DFT results

La3Pd4 (R-3) | RPBE (remark: +0.39 eV and +0.73 eV on other faces) | RPBE-calculated ΔE_ads(H) − ΔE_ads(CO) 0.77 eV